DFT results

With r²SCAN, we obtain for Nb6MoPt (Pm-3) an electric field gradient Vzz at Nb of 10.3 ×10²¹ V/m², a (Vxx − Vyy)/Vzz at the Nb site of 0.33, an unsigned quadrupole coupling constant (QCC) of Nb of 79.4 MHz, a highest zero-field quadrupole resonance frequency of the Nb nuclei of 13.1 MHz, an electric field gradient Vzz at Mo of 0.00 ×10²¹ V/m² and an electric field gradient Vzz at Pt of 0.00 ×10²¹ V/m². Calculations on SnNiAs (Pmn2_1) with r²SCAN yield an electric field gradient Vzz at Ni of -2.89 ×10²¹ V/m², a (Vxx − Vyy)/Vzz at the Ni site of 0.51, an unsigned quadrupole coupling constant (QCC) of Ni of 11.3 MHz, a highest zero-field quadrupole resonance frequency of the Ni nuclei of 5.89 MHz, an electric field gradient Vzz at Sn of -11.6 ×10²¹ V/m² and a (Vxx − Vyy)/Vzz at the Sn site of 0.05. With r²SCAN, we obtain for Pd8PtBi2 (Immm) an electric field gradient Vzz at Bi of -12.1 ×10²¹ V/m², a (Vxx − Vyy)/Vzz at the Bi site of 0.40, an unsigned quadrupole coupling constant (QCC) of Bi of 123 MHz and a highest zero-field quadrupole resonance frequency of the Bi nuclei of 20.2 MHz. With r2SCAN+rVV10, we obtain for C11H17FN8O3 (P-1) an electric field gradient Vzz at F of 28.6 ×10²¹ V/m² and a (Vxx − Vyy)/Vzz at the F site of 0.05. With r2SCAN+rVV10, we obtain for NpP2O6F2 (C2/m) an electric field gradient Vzz at P of 5.73 ×10²¹ V/m², a (Vxx − Vyy)/Vzz at the P site of 0.00, an electric field gradient Vzz at F of 17.3 ×10²¹ V/m² and a (Vxx − Vyy)/Vzz at the F site of 0.03. Calculations on Ni10TiB3 (Fm-3m) with r²SCAN yield an electric field gradient Vzz at Ti of 0.00 ×10²¹ V/m², an electric field gradient Vzz at B of 0.04 ×10²¹ V/m², a (Vxx − Vyy)/Vzz at the B site of 0.00, an unsigned quadrupole coupling constant (QCC) of B of 0.043 MHz and a highest zero-field quadrupole resonance frequency of the B nuclei of 0.022 MHz. Calculations on Sn7Ag2Ca6 (C2/m) with r²SCAN yield an electric field gradient Vzz at Ag of -5.50 ×10²¹ V/m² and a (Vxx − Vyy)/Vzz at the Ag site of 0.31. With r2SCAN+rVV10, we obtain for Sc2LaK3Te6 (C2/m) an electric field gradient Vzz at La of 2.44 ×10²¹ V/m², a (Vxx − Vyy)/Vzz at the La site of 0.12, an unsigned quadrupole coupling constant (QCC) of La of 12.2 MHz, a highest zero-field quadrupole resonance frequency of the La nuclei of 2.60 MHz, an electric field gradient Vzz at Sc of -0.114 ×10²¹ V/m² and a (Vxx − Vyy)/Vzz at the Sc site of 0.78. Calculations on InPd2Mg (P4/mmm) with r²SCAN yield an electric field gradient Vzz at Mg of 0.35 ×10²¹ V/m², a (Vxx − Vyy)/Vzz at the Mg site of 0.00, an unsigned quadrupole coupling constant (QCC) of Mg of 1.68 MHz, a highest zero-field quadrupole resonance frequency of the Mg nuclei of 0.505 MHz, an electric field gradient Vzz at Pd of -1.14 ×10²¹ V/m² and a (Vxx − Vyy)/Vzz at the Pd site of 0.00. Calculations on PtRuY4 (C2/c) with r²SCAN yield an electric field gradient Vzz at Ru of -13.8 ×10²¹ V/m², a (Vxx − Vyy)/Vzz at the Ru site of 0.39, an unsigned quadrupole coupling constant (QCC) of Ru of 153 MHz and a highest zero-field quadrupole resonance frequency of the Ru nuclei of 44.7 MHz. With r²SCAN, we obtain for In4Rh4Ba3 (I-43m) an electric field gradient Vzz at In of -17.9 ×10²¹ V/m², a (Vxx − Vyy)/Vzz at the In site of 0.00, an unsigned quadrupole coupling constant (QCC) of In of 334 MHz and a highest zero-field quadrupole resonance frequency of the In nuclei of 55.7 MHz. With r2SCAN+rVV10, we obtain for Sr3P (Pnma) an electric field gradient Vzz at P of -2.59 ×10²¹ V/m² and a (Vxx − Vyy)/Vzz at the P site of 0.08. With r²SCAN, we obtain for CuMnFeS4 (P4122) an electric field gradient Vzz at Cu of 0.42 ×10²¹ V/m², a (Vxx − Vyy)/Vzz at the Cu site of 0.86, an unsigned quadrupole coupling constant (QCC) of Cu of 2.24 MHz, a highest zero-field quadrupole resonance frequency of the Cu nuclei of 1.25 MHz, an electric field gradient Vzz at Mn of 0.33 ×10²¹ V/m² and a (Vxx − Vyy)/Vzz at the Mn site of 0.01. Calculations on Zn3Pt4Ca2Ge (P-4m2) with r²SCAN yield an electric field gradient Vzz at Ca of 0.69 ×10²¹ V/m², a (Vxx − Vyy)/Vzz at the Ca site of 0.03, an unsigned quadrupole coupling constant (QCC) of Ca of 0.677 MHz, a highest zero-field quadrupole resonance frequency of the Ca nuclei of 0.145 MHz, an electric field gradient Vzz at Ge of -1.32 ×10²¹ V/m² and a (Vxx − Vyy)/Vzz at the Ge site of 0.00. With r2SCAN+U, we obtain for PdNi2F8 (C2/m) an electric field gradient Vzz at Ni of 3.38 ×10²¹ V/m², a (Vxx − Vyy)/Vzz at the Ni site of 0.84, an unsigned quadrupole coupling constant (QCC) of Ni of 13.3 MHz and a highest zero-field quadrupole resonance frequency of the Ni nuclei of 7.37 MHz. With r²SCAN, we obtain for ZrMnPt2 (I4/mmm) an electric field gradient Vzz at Zr of -1.34 ×10²¹ V/m², a (Vxx − Vyy)/Vzz at the Zr site of 0.00, an unsigned quadrupole coupling constant (QCC) of Zr of 5.68 MHz, a highest zero-field quadrupole resonance frequency of the Zr nuclei of 1.71 MHz, an electric field gradient Vzz at Mn of -0.29 ×10²¹ V/m² and a (Vxx − Vyy)/Vzz at the Mn site of 0.00. Calculations on NpCdF6 (Fm-3m) with r2SCAN+U yield an electric field gradient Vzz at Cd of 0.00 ×10²¹ V/m², an electric field gradient Vzz at Np of 0.00 ×10²¹ V/m², an electric field gradient Vzz at F of 7.62 ×10²¹ V/m² and a (Vxx − Vyy)/Vzz at the F site of 0.00. With r²SCAN, we obtain for Ir3Nb2Mg (P4/mmm) an electric field gradient Vzz at Mg of 0.08 ×10²¹ V/m², a (Vxx − Vyy)/Vzz at the Mg site of 0.00, an unsigned quadrupole coupling constant (QCC) of Mg of 0.374 MHz, a highest zero-field quadrupole resonance frequency of the Mg nuclei of 0.112 MHz and a (Vxx − Vyy)/Vzz at the Nb site of 0.00. With r²SCAN, we obtain for SnAl3Ni12 (P4/mmm) an electric field gradient Vzz at Sn of 2.64 ×10²¹ V/m² and a (Vxx − Vyy)/Vzz at the Sn site of 0.00. With r²SCAN, we obtain for Sc3Zr3MnAs2 (P-62m) an electric field gradient Vzz at As of 1.56 ×10²¹ V/m², a (Vxx − Vyy)/Vzz at the As site of 0.49, an unsigned quadrupole coupling constant (QCC) of As of 11.8 MHz and a highest zero-field quadrupole resonance frequency of the As nuclei of 6.10 MHz. Calculations on LaCeSi (I4/mmm) with r²SCAN yield an electric field gradient Vzz at La of 5.64 ×10²¹ V/m², a (Vxx − Vyy)/Vzz at the La site of 0.00, an unsigned quadrupole coupling constant (QCC) of La of 28.1 MHz, a highest zero-field quadrupole resonance frequency of the La nuclei of 6.02 MHz, an electric field gradient Vzz at Si of -0.18 ×10²¹ V/m² and a (Vxx − Vyy)/Vzz at the Si site of 0.00. With r²SCAN, we obtain for BiMgGa2O6 (C2/c) an electric field gradient Vzz at Bi of -16.7 ×10²¹ V/m², a (Vxx − Vyy)/Vzz at the Bi site of 0.78, an unsigned quadrupole coupling constant (QCC) of Bi of 171 MHz, a highest zero-field quadrupole resonance frequency of the Bi nuclei of 27.0 MHz, an electric field gradient Vzz at Mg of -1.23 ×10²¹ V/m² and a (Vxx − Vyy)/Vzz at the Mg site of 0.97. With r²SCAN, we obtain for PdMg5Y (Cmcm) an electric field gradient Vzz at Y of 6.14 ×10²¹ V/m², a (Vxx − Vyy)/Vzz at the Y site of 0.34, an electric field gradient Vzz at Pd of 6.21 ×10²¹ V/m², a (Vxx − Vyy)/Vzz at the Pd site of 0.07, an unsigned quadrupole coupling constant (QCC) of Pd of 99.1 MHz and a highest zero-field quadrupole resonance frequency of the Pd nuclei of 29.7 MHz. Calculations on Ag2PdBa5 (C2/c) with r²SCAN yield an electric field gradient Vzz at Pd of 1.57 ×10²¹ V/m², a (Vxx − Vyy)/Vzz at the Pd site of 0.92, an unsigned quadrupole coupling constant (QCC) of Pd of 25.0 MHz, a highest zero-field quadrupole resonance frequency of the Pd nuclei of 6.70 MHz, an electric field gradient Vzz at Ag of 3.83 ×10²¹ V/m² and a (Vxx − Vyy)/Vzz at the Ag site of 0.98.